Simulation summary

When Y2InSn2 [P4/mbm] is calculated with DFT (r2SCAN) (remark: elastically unstable), the second-order elastic constant C11 is 39.1 GPa, the second-order elastic constant C12 is 92.4 GPa, the second-order elastic constant C13 is 44.4 GPa, the second-order elastic constant C33 is 112 GPa, the second-order elastic constant C44 is 36.3 GPa and the second-order elastic constant C66 is 14.3 GPa.
When NiTe6O13 [R-3] is calculated with r²SCAN+U, the second-order elastic constant C15 is -6.6 GPa.
When K3MnF6 [P21/c] is calculated with r²SCAN+U, the second-order elastic constant C44 is 15.5 GPa, the second-order elastic constant C55 is 8.1 GPa, the second-order elastic constant C66 is 19.4 GPa, the second-order elastic constant C15 is -6.0 GPa, the second-order elastic constant C25 is 2.2 GPa and the second-order elastic constant C35 is 2.1 GPa.
When Co2RuZnC [P4/mmm] is calculated with DFT (r2SCAN), the second-order elastic constant C11 is 378 GPa, the second-order elastic constant C12 is 126 GPa, the second-order elastic constant C13 is 109 GPa, the second-order elastic constant C33 is 503 GPa, the second-order elastic constant C44 is 78.8 GPa and the second-order elastic constant C66 is 59.0 GPa.
When ScZr2Rh4Zn [R-3m] is calculated with DFT (r2SCAN) (remark: elastically unstable), the second-order elastic constant C11 is 236 GPa, the second-order elastic constant C12 is 164 GPa, the second-order elastic constant C13 is 130 GPa, the second-order elastic constant C33 is 264 GPa, the second-order elastic constant C44 is 8.7 GPa and the second-order elastic constant C14 is -37.2 GPa.
When CuGa5O8 [F-43m] is calculated with DFT (r2SCAN), the second-order elastic constant C11 is 256 GPa, the second-order elastic constant C12 is 154 GPa and the second-order elastic constant C44 is 76.1 GPa.
We ran r²SCAN+rVV10 on Tb6IrI10 [P-1] and found that its second-order elastic constant C11 is 46.0 GPa, its second-order elastic constant C12 is 10.3 GPa, its second-order elastic constant C13 is 10.4 GPa, its second-order elastic constant C22 is 49.6 GPa, its second-order elastic constant C23 is 10.9 GPa and its second-order elastic constant C33 is 42.8 GPa.
We ran DFT (r2SCAN) on BaGa2Al2 [I4/mmm] and found that its second-order elastic constant C11 is 82.1 GPa, its second-order elastic constant C12 is 30.1 GPa, its second-order elastic constant C13 is 40.7 GPa, its second-order elastic constant C33 is 96.2 GPa, its second-order elastic constant C44 is 38.4 GPa and its second-order elastic constant C66 is 35.4 GPa.
We ran DFT (r2SCAN) on ordered YIn1.5Ga1.5 [Pmmm] and found that its second-order elastic constant C11 is 120 GPa, its second-order elastic constant C12 is 41.4 GPa, its second-order elastic constant C13 is 42.5 GPa, its second-order elastic constant C22 is 113 GPa, its second-order elastic constant C23 is 45.9 GPa and its second-order elastic constant C33 is 106 GPa.
We ran DFT (r2SCAN) on La2Ni3AuGe4 [P-4m2] and found that its second-order elastic constant C11 is 197 GPa, its second-order elastic constant C12 is 57.0 GPa, its second-order elastic constant C13 is 92.9 GPa, its second-order elastic constant C33 is 185 GPa, its second-order elastic constant C44 is 67.9 GPa and its second-order elastic constant C66 is 37.7 GPa.
We ran r²SCAN+rVV10 on La4As3S [Cmmm] and found that its second-order elastic constant C44 is 31.7 GPa, its second-order elastic constant C55 is 75.7 GPa and its second-order elastic constant C66 is 31.3 GPa.
We ran r²SCAN+U on CrV3O9 [C2/c] and found that its second-order elastic constant C46 is 3.4 GPa.
We ran DFT (r2SCAN) on Zr3CoGa5 [P-62m] and found that its second-order elastic constant C11 is 222 GPa, its second-order elastic constant C12 is 76.2 GPa, its second-order elastic constant C13 is 92.4 GPa, its second-order elastic constant C33 is 225 GPa and its second-order elastic constant C44 is 119 GPa.
We ran DFT (r2SCAN) on HfPd6Bi [P4/mmm] and found that its second-order elastic constant C11 is 227 GPa, its second-order elastic constant C12 is 133 GPa, its second-order elastic constant C13 is 125 GPa, its second-order elastic constant C33 is 217 GPa, its second-order elastic constant C44 is 61.0 GPa and its second-order elastic constant C66 is 79.9 GPa.
When Ba4Ti3O10 [Fmm2] is calculated with DFT (r2SCAN), the second-order elastic constant C44 is 62.5 GPa, the second-order elastic constant C55 is 24.8 GPa and the second-order elastic constant C66 is 63.5 GPa.
We ran r²SCAN+rVV10 on Y2GeTe4 [C2/m] and found that its second-order elastic constant C44 is 24.3 GPa, its second-order elastic constant C55 is 22.7 GPa, its second-order elastic constant C66 is 21.3 GPa, its second-order elastic constant C15 is -8.0 GPa, its second-order elastic constant C25 is 0.8 GPa and its second-order elastic constant C35 is 2.9 GPa.
We ran r²SCAN+rVV10 on C13H13AgN4O3S [P-1] and found that its second-order elastic constant C45 is -1.0 GPa, its second-order elastic constant C46 is 3.4 GPa and its second-order elastic constant C56 is 0.8 GPa.
When ScCrRu4Ga2 [P4/mmm] is calculated with DFT (r2SCAN), the second-order elastic constant C11 is 354 GPa, the second-order elastic constant C12 is 151 GPa, the second-order elastic constant C13 is 165 GPa, the second-order elastic constant C33 is 316 GPa, the second-order elastic constant C44 is 101 GPa and the second-order elastic constant C66 is 86.0 GPa.
We ran DFT (r2SCAN) on Y6PtAg5 [Cmmm] and found that its second-order elastic constant C11 is 121 GPa, its second-order elastic constant C12 is 55.3 GPa, its second-order elastic constant C13 is 61.0 GPa, its second-order elastic constant C22 is 119 GPa, its second-order elastic constant C23 is 61.6 GPa and its second-order elastic constant C33 is 112 GPa.
When Mg2Au2Ga3 [C2/m] is calculated with DFT (r2SCAN), the second-order elastic constant C46 is -0.9 GPa.
We ran DFT (r2SCAN) on ScMgZn6 [Amm2] and found that its second-order elastic constant C44 is 3.0 GPa, its second-order elastic constant C55 is 53.3 GPa and its second-order elastic constant C66 is 56.6 GPa.
When tetragonal perovskite bismuth cobaltite is calculated with r²SCAN+U, the second-order elastic constant C11 is 183 GPa, the second-order elastic constant C12 is 96.2 GPa, the second-order elastic constant C13 is 48.8 GPa, the second-order elastic constant C33 is 102 GPa, the second-order elastic constant C44 is 21.3 GPa and the second-order elastic constant C66 is 92.8 GPa.
When LaPd2AsP [P4/nmm] is calculated with DFT (r2SCAN), the second-order elastic constant C11 is 173 GPa, the second-order elastic constant C12 is 86.4 GPa, the second-order elastic constant C13 is 106 GPa, the second-order elastic constant C33 is 176 GPa, the second-order elastic constant C44 is 56.7 GPa and the second-order elastic constant C66 is 33.3 GPa.
We ran DFT (r2SCAN) on CrTi4N5 [I4/mmm] and found that its second-order elastic constant C11 is 546 GPa, its second-order elastic constant C12 is 185 GPa, its second-order elastic constant C13 is 125 GPa, its second-order elastic constant C33 is 624 GPa, its second-order elastic constant C44 is 170 GPa and its second-order elastic constant C66 is 230 GPa.
We ran DFT (r2SCAN) on TiW [P21/m] and found that its second-order elastic constant C44 is 53.5 GPa, its second-order elastic constant C55 is 30.8 GPa, its second-order elastic constant C66 is 74.3 GPa, its second-order elastic constant C15 is -1.9 GPa, its second-order elastic constant C25 is -0.8 GPa and its second-order elastic constant C35 is -1.9 GPa.
We ran r²SCAN+rVV10 on CaSn2O3 [Pnma] and found that its second-order elastic constant C11 is 136 GPa, its second-order elastic constant C12 is 11.8 GPa, its second-order elastic constant C13 is 20.5 GPa, its second-order elastic constant C22 is 42.5 GPa, its second-order elastic constant C23 is 11.9 GPa and its second-order elastic constant C33 is 58.7 GPa.
When MgCo6As2P2 [Amm2] is calculated with DFT (r2SCAN), the second-order elastic constant C44 is 108 GPa, the second-order elastic constant C55 is 75.9 GPa and the second-order elastic constant C66 is 85.9 GPa.
When Ag3Zn3Ga2 [C2/m] is calculated with DFT (r2SCAN), the second-order elastic constant C44 is 37.3 GPa, the second-order elastic constant C55 is 15.6 GPa, the second-order elastic constant C66 is 31.2 GPa, the second-order elastic constant C15 is -4.1 GPa, the second-order elastic constant C25 is -1.3 GPa and the second-order elastic constant C35 is -8.1 GPa.
When Na3V(SO4)3 [P-1] is calculated with r²SCAN+U, the second-order elastic constant C11 is 57.7 GPa, the second-order elastic constant C12 is 28.8 GPa, the second-order elastic constant C13 is 29.5 GPa, the second-order elastic constant C22 is 70.2 GPa, the second-order elastic constant C23 is 36.8 GPa and the second-order elastic constant C33 is 83.0 GPa.
When Bi4O3(BO3)2 [P21/c] is calculated with DFT (r2SCAN), the second-order elastic constant C11 is 127 GPa, the second-order elastic constant C12 is 59.8 GPa, the second-order elastic constant C13 is 48.7 GPa, the second-order elastic constant C22 is 94.7 GPa, the second-order elastic constant C23 is 52.1 GPa and the second-order elastic constant C33 is 145 GPa.
We ran r²SCAN+rVV10 on La3Y2Se6 [R-3m] and found that its second-order elastic constant C11 is 87.6 GPa, its second-order elastic constant C12 is 26.4 GPa, its second-order elastic constant C13 is 28.4 GPa and its second-order elastic constant C33 is 53.6 GPa.
We ran r²SCAN+rVV10 on Y4BTe3 [Cmmm] and found that its second-order elastic constant C44 is 35.3 GPa, its second-order elastic constant C55 is 67.6 GPa and its second-order elastic constant C66 is 36.6 GPa.